First-principles data

* Ge3Si5 (space group I-42m): HISS cell volume V 331.9 Å³, number of formula units Z 2
* ilmenite-type LiNbO3 (space group R-3): r²SCAN cell volume V (hexagonal axes) 334.1 Å³, number of atoms in the cell 30
* marcasite-type osmium diphosphide: B3LYP cell volume V 91.32 Å³, number of atoms in the cell 6
* NaLi4F5 (space group Immm, no. 71): r²SCAN cell volume V 180.2 Å³, number of formula units Z 2